Computed values

Formula & Symmetry & Functional & Formation energy [eV per atom] \\
\hline
Sr$_{3}$CuTe$_{2}$O$_{9}$ & P$\bar{3}$m1 & r2SCAN & -1.95 \\
La$_{3}$Mg$_{3}$Ru$_{2}$ & C2/m & r2SCAN & -0.20 \\
Pb$_{2}$MgMnS$_{2}$Br$_{4}$ & P2$_{1}$/c & r2SCAN+U+rVV10 & -1.16 \\
Hg$_{2}$CdTe$_{2}$Se & Imm2 & r2SCAN & -0.35 \\